Simulation summary

- Hf4Fe7Ge6 (space group No. 229): r²SCAN modulus of the germanium nuclear quadrupole coupling e²Qq/h 25.7 MHz, position of the highest-frequency peak in the germanium NQR spectrum 4.27 MHz
- AcCl3 (space group No. 176), vacant Cl site, in the growth that favours it most: r2SCAN+rVV10 with HSE06 band edges energy of formation for net charge +1 with the electron chemical potential at the VBM -3.96 eV, energy of formation for net charge 0 with the electron chemical potential at the VBM 0.79 eV, energy of formation for net charge -1 with the electron chemical potential at the VBM 6.58 eV
- amorphous Hf73Ti27 oxide: r2SCAN+rVV10 (remark: a learned potential made the glass; this method failed its lab check; its conductivities tend to be low) AF thermal conductivity at room temperature 0.895 W/m-K, thermal diffusivity at room temperature 0.343 mm²/s
- V(CO3)2 (space group No. 14), at 600 K: r2SCAN+U third-order force as a percentage of the second-order force for classical thermal displacements 19, percentage contribution of four-phonon processes to the scattering of heat-carrying phonons 40, coherence contribution to lattice thermal conductivity in percent 35
- Li9B6As (space group No. 193): r2SCAN+rVV10 atomic volume 12.3 Å^3/atom
- Ag2Ga2TeS3 (space group No. 5), Tm atom occupying an Ag lattice site: r2SCAN with HSE06 band edges (remark: further charges may be stable) free-to-bound emission linewidth at room temperature (hole capture in charge state 0) 0.42 eV
- DyOs2Si2 (space group No. 139): r²SCAN zz component of the Si electric-field-gradient tensor in its principal axis system 1.60 ×10²¹ V/m², EFG asymmetry (Si) 0.00
- alpha-MgAgSb, native Sb interstitial: r2SCAN with HSE06 band edges (remark: further charges may be stable) charge-state transition level (0/-) referenced to the VBM 0.00 eV, charge-state transition level (0/-) under the CBM 0.29 eV
- Al2Ge2O7 (space group C2/c): GGA-PBEsol net magnetization 0.00 Bohr magnetons per atom
- Y2AuZn (space group Pm): r²SCAN atomic volume 23.5 Å^3/atom
- TaPt5 (space group No. 65): r²SCAN unscreened intraband plasma energy 4.54 eV, minimum unscreened plasma energy over polarizations 3.68 eV, lowest plasmon frequency 13.21 eV, solar-weighted absorptance of an optically thick sample 39 %, visible transmittance T_vis at a film thickness of 10 nm 14 %, width of the hyperbolic region 0.00 eV
- Nb2AuAl (space group No. 139): r²SCAN bulk modulus K 174 GPa
- CaGeSiO5 (space group No. 15), H interstitial, in the growth that favours it most: r2SCAN with HSE06 band edges (remark: further charges may be stable) midgap formation energy 0.93 eV
- GdMn2O5 (space group Pbam): r2SCAN+U upper limit of the phonon spectrum 714 cm⁻¹, highest Γ-point LO phonon wavenumber 708 cm⁻¹, DOS-weighted average phonon frequency ωav 383 cm⁻¹, Debye temperature from the mean phonon frequency 734 K, largest gap in the vibrational density of states (VDOS) 0 cm⁻¹, energy of zero-point lattice vibrations 71.1 meV atom⁻¹
- VCrGaN (space group No. 186), double counting: following, bands: pbesol, kelvin: 600: PBEsol+DMFT at 600 K magnetic-ion character at the poorer band edge in DMFT, set to 0 if gapless or if a wide band determines the gap 0.00 %
- AlAsO4 (space group No. 82), on the lattice of AlPO4: r²SCAN bulk modulus K 30 GPa; vs lab value: unstrained AlAsO4 (trigonal, P3121): bulk modulus 36 GPa